First-principles data

Crystal	Symmetry	Method	Remark	Magnetic moment [μB/formula unit]
SnSe	P-3m1	r²SCAN+rVV10	-	0.00
RuRh	C2/m	r²SCAN	-	0.00
tetragonal Ba2AgInO4	P4/mmm	r²SCAN	-	0.00
rhombohedral KAcO2	R-3m	HSE06	-	0.00
Sc2HgB3	P-3m1	r²SCAN+rVV10	-	0.00
orthorhombic CuGaMoO5	Pbca	r²SCAN	-	0.00
Sc4GeTe3	Pm-3m	r²SCAN	-	0.00
trigonal Ti4TaCrGe4	P3m1	HSE06	another spin order may be lower	4.73
tetragonal RbTlSe2	I-42d	PBE	-	0.00
BaYCuFeO5	I4/mmm	r²SCAN+U	-	0.00
rhombohedral ferric hydroxide (Fe(OH)3)	R-3	HSE06	-	0.00
triclinic Li2SO4·H2O	P1	PBEsol	-	0.00
monoclinic barium selenite (BaSeO3)	P21/m	optB86b-vdW	-	0.00
monoclinic bismuth arsenate (BiAsO4)	C2/c	r²SCAN	-	0.00
HgGaSbTe	Pmm2	r²SCAN+rVV10	-	0.00
triclinic CoSnSi2	P-1	r²SCAN	-	0.00
monoclinic BeSnI4	Cm	HSE06+D3	-	0.00
rhombohedral Ni3SiO5	R-3m	r²SCAN+U	the magnetic order is undecided	0.50
Bi2O3	P-421c	r²SCAN	-	0.00
Ag2CdSnS4	Pm	r²SCAN+rVV10	-	0.00
rhombohedral LuBiO2	R-3m	PBEsol	-	0.00
orthorhombic AgGaTeS	I212121	r²SCAN	-	0.00
TaFe2	Fd-3m	revPBE	-	2.78
monoclinic Rb2VSe5	C2	GAM	not the ground state	0.97
Tl4ZrS4	P-1	r²SCAN+rVV10	-	0.00
orthorhombic Ni2RhPt3	Cmmm	r²SCAN	-	4.06
β-germanium nitride	P63/m	r²SCAN	-	0.00
NbIrSn	F-43m	PBE	-	0.00
MnAl	I41/amd	PBEsol	-	2.59
FeCo3Ge2O8	C2/m	r²SCAN	another spin order may be lower	1.01
Rb2Yb2Pt7	R-3m	r²SCAN	-	0.61
rhombohedral Ti4CuO2	R-3m	r²SCAN	-	0.00